Computed values

According to DFT-HSE06, LiCuHPS4 [P1] (remark: doubtful: it includes the strain energy of another functional's geometry) has an energy of mixing from Cu2HPS4 and Li2HPS4 in the P1 structure of 4.268 meV/atom.